Simulation summary

* Y₂Cu₄Bi₅ (space group I4/mmm): PET-OMAD-S (machine-learned potential) cell volume (22 atoms) 494.8 Å³, volume per atom 22.49 Å³
* NbNi₃ (space group Pmmn): SG4 volume of the conventional unit cell (Z = 2) 95.25 Å³, volume per atom 11.91 Å³
* LiCuGa₂S₄ (space group I4̄2m): LDA cell volume (16 atoms) 295.0 Å³
* Y₂Co₃Zn₁₄ (space group R3̄m): r2SCAN cell volume (hexagonal axes, 57 atoms) 847.0 Å³, volume per atom 14.86 Å³
* InB₃P₂Sb₂ (space group P3m1): r2SCAN cell volume V 145.1 Å³, number of atoms in the cell 8
* PtTeO₄ (space group I4̄): PBEsol unit cell volume 180.6 Å³, number of formula units Z 2, volume per atom 15.05 Å³
* Rb₂SrCd₂S₄ (space group C2/m): r²SCAN+D3(BJ) conventional cell volume 507.5 Å³, number of formula units Z 2
* CoAuSn₄ (space group P4/mmm): SOGGA cell volume V (Z = 1) 129.0 Å³
* ZrFeRhTl (space group F4̄3m): vdW-DF3-opt1 volume of the unit cell 259.2 Å³, number of atoms in the cell 16
* U2CN (space group R-3m): r2SCAN unit-cell volume (hexagonal axes) 182.0 Å³, number of formula units Z 3, volume per atom 15.17 Å³
* WSSe (space group P3m1): GFN1-xTB (tight binding) (remark: doubtful: it relaxed to a cell whose proportions differ from the given one's by over 8%) conventional cell volume 159.4 Å³, number of formula units Z 3
* Ti₂MnCo (space group P4/mmm): PBE unit cell volume (4 atoms) 52.44 Å³, volume per atom 13.11 Å³